[PBEsol] tantalum niobium tungsten phosphide TaNb2WP4 (Pmm2): volume of the conventional unit cell (Z = 1) = 121.2 Å³
[r2SCAN] Fe3GeO4 (I-42m) (remark: not the ground state): volume of the conventional unit cell (16 atoms) = 204.4 Å³
[HSE06] rhombohedral Lu6MoO12 (R-3): volume of the conventional unit cell (hexagonal axes) = 736.4 Å³, number of atoms in the cell = 57
[r²SCAN+rVV10] thallium terbium magnesium bromide TlTbMgBr6 (P-31c): volume of the conventional unit cell (18 atoms) = 607.0 Å³